Computed values

r2SCAN predicts that Ga₂SbNAs₂ in P3m1, No. 156 (same cell size and shape as Ga₂AlNAs₂) (remark: doubtful: the result may have an error that comes from the set-up or the analysis) has a mean distance from the Sb site to its first shell of neighbours of 2.532 Å.